Calculated properties

Calculations on trigonal AlTiSi₂C₃N (P3m1) with HSE06 yield a calculated smallest direct gap of 1.77 eV.